DFT results

CaRu(PO4)2 [C2/m] / r²SCAN / formation energy: -2.32 eV atom⁻¹
C [Fd-3m], Ge on C's site next to interstitial H / HSE (remark: Ge_C–H_i(0) is lower with its parts further apart) / (+/0) level relative to the valence band maximum: 2.18 eV / (+/0) level's depth below the conduction band minimum: 3.13 eV / (0/-) level relative to the valence band maximum: 3.88 eV / (0/-) level's depth below the conduction band minimum: 1.43 eV